Computed values

Nd2HgO4 (space group C2/m) / DFT (r2SCAN) / elastic constant (C44): 31.8 GPa / elastic constant (C55): 48.2 GPa / elastic constant (C66): 54.4 GPa / elastic constant (C15): -35.3 GPa / elastic constant (C25): -19.8 GPa / elastic constant (C35): -13.1 GPa
C₇H₁₃N₃O₃ (space group P2₁) / r2SCAN+rVV10 / elastic constant (C46): -0.1 GPa
C₉H₁₆Cl₂NO₈Pr (space group P1̄) / r2SCAN+rVV10 / elastic constant (C11): 34.5 GPa / elastic constant (C12): 16.0 GPa / elastic constant (C13): 15.5 GPa / elastic constant (C22): 30.6 GPa / elastic constant (C23): 15.4 GPa / elastic constant (C33): 45.3 GPa
Ga₂Fe₂LaC (space group P4/mmm) / DFT (r2SCAN) / elastic constant (C11): 223 GPa / elastic constant (C12): 73.9 GPa / elastic constant (C13): 66.5 GPa / elastic constant (C33): 194 GPa / elastic constant (C44): 88.8 GPa / elastic constant (C66): 83.7 GPa